compound, space group, functional, magnetization M [μ_B/atom]
gadolinium gallium fluoride GdGaF6, R-3, r2SCAN, 0.88